formula & symmetry & theory & result \\
\hline
Ca$_{2}$PdAu intermetallic & Immm & hybrid DFT (HSE06) & unit-cell volume (8 atoms) 186.5 Å³ \\
CuAu-ordered InGaP$_{2}$ & - & GFN1-xTB (tight binding) & volume of the unit cell 96.25 Å³; number of formula units Z 1 \\
NiSi$_{2}$ (nickel disilicide) & I4/mmm & DFT (PBE) & cell volume (Z = 2) 77.18 Å³; volume per atom 12.86 Å³ \\
TaMoCo$_{6}$ intermetallic & P$\bar{6}$m2 & DFT (PBEsol) & cell volume V 90.24 Å³; number of formula units Z 1 \\
ZrPtAl intermetallic & P$\bar{6}$2m & DFT (r2SCAN) & volume of the unit cell (Z = 3) 159.8 Å³ \\
Ta$_{4}$VC$_{5}$ (tantalum vanadium carbide) & R$\bar{3}$m & PET-OMAD-S (machine-learned potential) & volume of the conventional unit cell (hexagonal axes, 30 atoms) 315.4 Å³ \\
Nb$_{9}$Mo$_{7}$ intermetallic & P4/mmm & DFT (r2SCAN) & cell volume (Z = 1) 269.3 Å³ \\
CaZnOS (calcium zinc oxysulfide) & P6$_{3}$mc & AM05 & volume of the unit cell 136.5 Å³; number of atoms in the cell 8 \\